DFT results

PtCuAgZn (P4mm) was studied in PET-MAD-S 1.6 (machine-learned potential), where its unit-cell volume (4 atoms) equals 57.59 Å³ and its volume per atom equals 14.40 Å³.
Ag2CdSiTeSe3 (Cm) was studied in r2SCANh, where its unit-cell volume (Z = 2) equals 431.8 Å³.
Within r2SCAN+U, normal spinel manganese gallium oxide is found to have a unit-cell volume (56 atoms) of 604.2 Å³ and a volume per atom of 10.79 Å³.
Within DFT-HSE06, orthorhombic silver gallium disulfide is found to have a unit-cell volume (16 atoms) of 349.6 Å³.
Po3Se4S2 (P1) was studied in PET-MAD-S 1.6+D3(BJ) (machine-learned potential), where its unit-cell volume equals 257.5 Å³ and its number of atoms in the cell equals 9.
Within SevenNet-l3i5 (machine-learned potential), BaCdPbO4 (I4mm) is found to have a unit-cell volume (14 atoms) of 239.1 Å³ and a volume per atom of 17.08 Å³.
Zr4SeS3 (I4mm) was studied in DFT-r2SCAN, where its unit-cell volume equals 300.0 Å³ and its number of atoms in the cell equals 16.
Within optB86b-vdW, β-SnSe (Cmcm) is found to have a unit-cell volume of 212.5 Å³ and a number of atoms in the cell of 8.
Within GFN1-xTB (tight binding), Co3NiSi8 (C2/m) is found to have a unit-cell volume of 333.4 Å³ and a number of atoms in the cell of 24.
ZrTiSi4 (Pmmn) was studied in DFT (LDA), where its unit-cell volume equals 178.9 Å³ and its number of atoms in the cell equals 12.
Within DFT-PBEsol, Ta4W3 (P6/mmm) is found to have a unit-cell volume of 121.6 Å³ and a number of atoms in the cell of 7.
Within BEEF-vdW, Ti4C2AsSe (P-6m2) is found to have a unit-cell volume (8 atoms) of 107.9 Å³ and a volume per atom of 13.48 Å³.
Al7As2Sb5 (R3m) was studied in PET-OMAD-S (machine-learned potential), where its unit-cell volume (hexagonal axes) equals 1146 Å³, its number of atoms in the cell equals 42 and its volume per atom equals 27.29 Å³.
Within r2SCAN+rVV10, Li3BiBr6 (C2) is found to have a unit-cell volume (Z = 2) of 523.6 Å³ and a volume per atom of 26.18 Å³.
Within DFT-PBE, cesium metazirconate (Cmcm) is found to have a unit-cell volume of 537.1 Å³ and a number of formula units Z of 4.
NaAgTa2O6 (R-3) was studied in DFT-r2SCAN, where its unit-cell volume (hexagonal axes, 60 atoms) equals 792.6 Å³.
RbSc22C17 (P-1) was studied in DFT-r2SCAN, where its unit-cell volume equals 627.6 Å³ and its number of atoms in the cell equals 40.
BaNbAs2 (R-3m) was studied in DFT-r2SCAN, where its unit-cell volume (hexagonal axes, 12 atoms) equals 296.4 Å³.
Ti2MoCu3 (P3m1) was studied in DFT (LDA), where its unit-cell volume (6 atoms) equals 79.56 Å³.
HfPtGe (Pnma) was studied in HISS+SOC, where its unit-cell volume (12 atoms) equals 198.6 Å³.
Within vdW-DF3-opt2, BaZn2O3 (Immm) is found to have a unit-cell volume of 160.1 Å³ and a number of formula units Z of 2.
Ta2Mo2CN (Pm) was studied in BLYP, where its unit-cell volume equals 82.03 Å³ and its number of atoms in the cell equals 6.
Within DFT (LDA), InTlS2 (I4/mcm) is found to have a unit-cell volume of 383.0 Å³, a number of formula units Z of 4 and a volume per atom of 23.94 Å³.
Within DFT-r2SCAN, TaMoCo4 (F-43m) is found to have a unit-cell volume of 290.7 Å³ and a number of atoms in the cell of 24.